Crystal & Symmetry & Theory & Result \\
\hline
MoO3 (molybdic oxide) & #173 & DFT (PBEsol) & volume of the unit cell 97.01 Å³; number of atoms in the cell 8; volume per atom 12.13 Å³ \\
LiTc6Ir & #187 & DFT (r2SCAN) & volume of the unit cell (8 atoms) 110.6 Å³; volume per atom 13.83 Å³ \\
Zr2CuGe4 & Cmcm & DFT (r2SCAN) & volume of the unit cell (28 atoms) 482.2 Å³; volume per atom 17.22 Å³ \\
CsSnIBr2 & #127 & DFT (r2SCAN) & volume of the unit cell (10 atoms) 413.7 Å³ \\
TaNbInC & #187 & rev-vdW-DF2 & volume of the unit cell (8 atoms) 125.5 Å³ \\
TiMoCN & R3m & SevenNet-0 (machine-learned potential) & volume of the unit cell (hexagonal axes, 12 atoms) 120.2 Å³ \\
ZrSn3Si4S2O14 & #6 & DFT (r2SCAN) & volume of the unit cell 305.4 Å³; number of atoms in the cell 24 \\
Co2Pd3 & #166 & DFT (PBEsol) & volume of the unit cell (hexagonal axes, Z = 3) 196.5 Å³; volume per atom 13.10 Å³ \\
Ge3N4 & P31c & PET-OMAD-S (machine-learned potential) & volume of the unit cell (28 atoms) 348.4 Å³ \\
V2Al3 & #213 & DFT (PBEsol) & volume of the unit cell (20 atoms) 293.7 Å³; volume per atom 14.68 Å³ \\
MgZn3S2Se2 & Pmm2 & DFT (LDA) & volume of the unit cell 167.7 Å³; number of formula units Z 1; volume per atom 20.97 Å³ \\
PtPdAl2 & #225 & TM & volume of the unit cell (16 atoms) 226.5 Å³ \\